{"formula": "MgAs4", "sg": "#92", "xc": "r2SCAN", "square of the largest thickness-shear coupling factor k [%]": 0.1, "largest effective e31 of a substrate-clamped film [C/m²]": 0.10, "max. energy harvesting FoM [GPa]": 0.1}
{"formula": "MgHgSe2", "sg": "C2/m", "xc": "r2SCAN+rVV10", "enthalpy of formation [eV atom⁻¹]": -0.79}